Simulation summary

## KRbLaYTe₄ (space group P2/m, monoclinic)
HSE06 results
cell volume: 308.9 Å³
number of formula units Z: 1
volume per atom: 38.61 Å³

## PtPdSi₂ (space group Pmn2₁, orthorhombic)
PET-OMat-S (machine-learned potential) results
cell volume: 121.7 Å³
number of formula units Z: 2
volume per atom: 15.21 Å³

## half-Heusler ZrCoSb
r²SCAN results
cell volume: 223.2 Å³
number of formula units Z: 4

## 4H diamond (C) (space group P6₃/mmc, hexagonal)
r²SCAN results
cell volume: 45.28 Å³
number of atoms in the cell: 8

## TaVW2O11 (space group R3m)
PET-MAD-S 1.6+D3(BJ) (machine-learned potential) results
cell volume (hexagonal axes): 653.7 Å³
number of formula units Z: 3

## Ge5Si3 (space group P3m1)
PBE results
cell volume: 178.9 Å³
number of formula units Z: 1

## Sb2WO6 (space group Aea2)
PET-OMAD-S (machine-learned potential) results
cell volume: 486.1 Å³
number of formula units Z: 4
volume per atom: 13.50 Å³

## CsIO₃ (space group R3m, rhombohedral)
PBE results
cell volume (hexagonal axes): 332.4 Å³
number of atoms in the cell: 15
volume per atom: 22.16 Å³

## Hf₃TaN (space group Pm3̄m, cubic)
PET-OMAD-S (machine-learned potential) results
cell volume (Z = 1): 85.61 Å³

## SrZrF₆ (space group Cmme, orthorhombic)
r²SCAN results
cell volume (Z = 4): 440.6 Å³

## Ti₂TaPd₃Ge₃ (space group Amm2, orthorhombic)
PBEsol results
cell volume: 275.8 Å³
number of formula units Z: 2

## Co2NiAl4 (space group Cm)
PBEsol results
cell volume: 169.9 Å³
number of atoms in the cell: 14